Computed values

Within r²SCAN, P2SSe3Zr4 (No. 6) (remark: doubtful) is found to have an electronic density of states near the Fermi level (within about 0.2 eV) of 0.343 states/eV per atom.